Calculated properties

r2SCAN+U run on SrMg14FeO16 in Pmmm, no. 47 finished: effective hole mass parallel to a = 12 m0, m_h* (∥ c) = 41 m0
r²SCAN run on Al2O3 with a Pb3Os overlayer (remark: a learned potential made the glass) finished: vacuum work function of the electrode cleaved from the insulator = 3.90 eV, work of separation with slabs frozen at the interface geometry = 0.268 J/m²
PET-MAD-S 1.6+D3(BJ) (machine-learned potential) run on Au3TaSSe3 in R3m, no. 160 finished: Voigt–Reuss–Hill shear modulus = 19.09 GPa, aggregate Young's modulus Y (VRH) = 50.29 GPa, C11 = 68.77 GPa, C12 = 28.99 GPa, C13 = 38.18 GPa, C33 = 65.02 GPa
r2SCAN+rVV10 run on non-crystalline Te44Ge32As24 (remark: a learned potential made the glass) finished: density (d) = 5.319 g/cm3, elastic modulus = 27.069 GPa, average CN = 2.900, bond length (mean) = 2.607 Å, ΔE_f = 0.072 eV/atom
r2SCAN+rVV10 run on AgAuF4 in C2/c, no. 15 finished: effective mass of electrons in the layer plane = 10 m0, m_e* (DOS) = 24 m0, N_c at 300 K = 2.9e+21 cm⁻³, energy distance from the lowest conduction band to the next = 0.00 eV, hole eff. mass = 3.1 m0, in-plane hole effective mass = 2.1 m0
HSE run on amorphous MgAl2O4, C on O's site, mean over sites (remark: this method missed its lab check; a learned potential made the glass; often inside a band) finished: vertical CTL (-1 → -2) vs. VBM = 5.44 eV, energy separation from the vertical -1 → -2 level up to the conduction band edge = -0.26 eV
r²SCAN run on SrMg8Ag4 in I4/mmm finished: R(450 nm) = 68 %, R(550 nm) = 76 %, R(633 nm) = 81 %, R(650 nm) = 82 %
BEEF-vdW run on ordered AlP0.6Sb0.4 in I-4m2, no. 119 finished: heat of formation = -0.39 eV/atom
r²SCAN run on BiTiNbO6 in P1, no. 1, evaluated at temperature T = 300 K finished: cubic-to-harmonic force ratio in percent at classical thermal displacements = 15, % of heat-carrying phonon scattering from 4ph processes = 11, percentage of κ_lat carried by phonon coherences = 26
r²SCAN run on Cr2WO7 in Cm, no. 8 (remark: the magnetic order is undecided) finished: max. atomic moment = 1.76 μ_B, μ_0M_s = 0.36 T, unsigned degree of spin polarisation at E_F = 91 %, energy by which FM order is favored over the best competing order = 3 meV per magnetic atom
HSE run on beta-Ga2O3 in C2/m, no. 12, vacant Ga site complexed with N substituting for O (remark: N_O–v_Ga(+1) can rearrange into a lower defect; N_O–v_Ga can rearrange into a lower defect; v_Ga(+1) can rearrange into a lower defect; the host may rearrange around v_Ga(+1); v_Ga can rearrange into a lower defect) finished: association energy (N_O (q = 0) + Va_Ga (q = +1) → (N_O-Va_Ga) (q = +1), > 0 is attractive) = 4.56 eV
r2SCAN+rVV10 shifted to the HSE06 gap run on Rb4H3Cl in Cmmm, no. 65 finished: refractive index in the long-wavelength limit = 1.59, high-frequency dielectric constant = 2.53, refractive index n (λ = 589 nm) = 1.63, Δn (long-wavelength limit) = 0.002, birefringence value (Δn) at λ = 589 nm = 0.003, reciprocal dispersive power = 21
r2SCAN+SOC run on MgPd2PtO6 in Cmmm, no. 65, holes (remark: The undoped crystal's own electrons and holes change the coefficient by 10 μV/K or more up to 10²⁰ per cm³ at 300 K, up to 10²⁰ at 600 K and up to 10²¹ at 900 K, and the second set's often at heavier doping and lower temperature too. Those values hang on the gap, and on giving electrons and holes the same relaxation time. r2SCAN usually makes a gap too narrow. HSE06 gives these bands a gap of 0.32 eV) finished: Seebeck coefficient (1e+18 cm⁻³ doping, 300 K) = 105 μV K⁻¹, Seebeck coefficient (1e+19 cm⁻³ doping, 300 K) = 115 μV K⁻¹, Seebeck coefficient (1e+20 cm⁻³ doping, 300 K) = 170 μV K⁻¹, Seebeck coefficient (1e+21 cm⁻³ doping, 300 K) = 76 μV K⁻¹
PBEsol+SOC run on Cr2AlC in C2/m, no. 12 finished: mean density of states in a window of roughly ±0.4 eV centred on E_F = 0.872 states/eV per atom, maximum site-projected spin moment = 0.629 μ_B, maximum absolute local orbital moment = 0.007 μ_B
r²SCAN run on Ni2Ga2Al in P-3m1, no. 164, -0.5% equibiaxial strain in (0001) finished: lowest zone-centre optic mode frequency (negative when imaginary) = 153.3 1/cm
the study of a defect in HSE06 (with r2SCAN's lattice and size correction) run on Tl2Ta4O11 in R-3c, no. 167, N substituting for O finished: HSE06 donor ionization energy = 2.36 eV, E_A − E_VBM of the defect (HSE06) = 0.83 eV, distance of the deepest charge transition level from the closer band edge, calculated with HSE06 = 0.83 eV
r²SCAN run on YZr2Zn9 in R-3m finished: magnetic moment at the Y site = 0.09 μ_B, magnetic moment at the Zr site = 0.60 μ_B
r²SCAN run on Sc4RhIn12 in Im-3m, no. 229 finished: electron occupation of the 5p subshell per indium atom = 2.1, occupied In 5p band center relative to the Fermi level = -3.38 eV
r²SCAN run on Sr2CaPt4Zn3 in P-4m2, no. 115 finished: average volume of strontium atoms by Bader partitioning = 18.6 Å3, average volume of calcium atoms by Bader partitioning = 13.0 Å3, average volume of platinum atoms by Bader partitioning = 27.9 Å3, average volume of zinc atoms by Bader partitioning = 15.8 Å3
r2SCAN+rVV10 run on Sr3Pd3Bi4 in I-43d, no. 220 finished: B_0 = 56 GPa
r2SCAN+rVV10 run on C16H20MnN10O4S2 in P-1, no. 2 finished: calculated band gap E_g = 1.66 eV
r²SCAN run on Hf2Ta2C3 (0 0 1) in C2/m, no. 12, slab thickness = 5.3 Å finished: surface energy σ = 2.61 J/m²
r²SCAN run on Ca2Pd4SnSi3 in P-4m2, no. 115 finished: volume-normalized absorption cross section of a small nanosphere in water (400–700 nm) = 36 μm²/μm³, volume-normalized absorption cross section of a small nanosphere in water (700–1350 nm) = 4.2 μm²/μm³
r2SCAN+rVV10 with HSE06 band edges run on Sr5SeS4 in C2/m, Tb on Sr's site, site 4i at 0.4 0 0.6, in the growth that favours it most (remark: further charges may be stable) finished: ΔH_f (E_F = E_VBM + E_g/2) = -0.90 eV
r²SCAN run on BaCa2Mg in I4/mmm, no. 139 finished: unscreened free-carrier plasma energy ħω_p = 2.32 eV, smallest principal value of unscreened ħω_p = 2.25 eV, lowest plasmon frequency = 8.42 eV, localized surface plasmon resonance quality factor −ε_1/ε_2 at 633 nm = 1.2, solar absorptance of an opaque sample = 36 %, fraction of daylight transmitted by a 10-nm-thick film = 55 %
GGA-PBEsol run on Sr2CuZn in R3m, no. 160, same cell size and shape as Sr2PtZn finished: lowest zone-centre optic mode frequency (negative when imaginary) = 68.60 1/cm
r²SCAN run on Zn3TeSe2 in Cc, no. 9 (remark: signs depend on the cell's orientation) finished: frequency-doubling coefficient d33 = -35.1 pm/V, frequency-doubling coefficient d12 = -25.0 pm/V, frequency-doubling coefficient d11 = 24.3 pm/V, frequency-doubling coefficient d32 = 17.7 pm/V, frequency-doubling coefficient d31 = 17.3 pm/V, frequency-doubling coefficient d13 = -0.04 pm/V
r2SCAN+rVV10 run on Tc(HF2)F4 in P-1, no. 2 finished: Weiss temperature = 6.6 K
r2SCAN+rVV10 with HSE06 band edges run on Cd2GeSiAs4 in I-4, no. 82, Al substituting for Ge, in the growth environment that most promotes this defect finished: formation energy at the VBM for charge state 0 = 0.62 eV, formation energy at the VBM for charge state -1 = 0.64 eV
r2SCAN+rVV10 run on N3H in Cc, no. 9 finished: mean atomic volume = 11.4 Å³/atom
r2SCAN+rVV10 run on AgGeF6 in P-1 finished: B_0 = 40 GPa
GGA-PBEsol run on GaAs in P4_2/mnm, no. 136, +2.4% equibiaxial strain in (001) finished: lowest zone-centre optic mode frequency (negative when imaginary) = 31.32 1/cm